Calculated properties

Calculations on orthorhombic LiTlPbO4 [Imma] with r2SCAN yield a cell volume of 401.5 Å³ and a number of formula units Z of 4.
With r2SCAN, we obtain for hexagonal NiGa [P6/mmm] a cell volume of 83.16 Å³, a number of formula units Z of 3 and a volume per atom of 13.86 Å³.